Computed values

LaBiIrO6 [P-1] | r2SCAN meta-GGA | unit cell volume (Z = 2) 229.5 Å³
NiAuIn4 [P4/mmm] | DFT (PBEsol) | unit cell volume (Z = 1) 126.8 Å³